DFT results

- Al₃Be [#221], spin-orbit: if heavy: linear response in r²SCAN λ_ep (r2SCAN, with any SOC correction) 0.60